DFT results

Crystal  Symmetry  Functional  Result
BaNbO₆SrTi  #47  GGA-PBEsol  cell volume V (10 atoms) 127.1 Å³
NbTe₄Ti  #10  r²SCAN+rVV10  unit cell volume 164.2 Å³; number of atoms in the cell 6
As₄GaNSb₄  #82  GGA-PBEsol  conventional cell volume (Z = 2) 468.4 Å³
CSiGe2  Pmm2  HSE  unit cell volume 63.31 Å³; number of formula units Z 1
Cr2PtZn  P4/mmm  GGA-PBE  unit-cell volume 56.36 Å³; number of atoms in the cell 4; volume per atom 14.09 Å³
C₈H₇NO₂  #4  rVV10  cell volume (Z = 2) 342.0 Å³
AgBa₃IO₇  #63  r²SCAN  cell volume (Z = 4) 788.6 Å³
zincblende GeSn  -  PET-OMat-S (machine-learned potential)  unit cell volume 240.0 Å³; number of formula units Z 4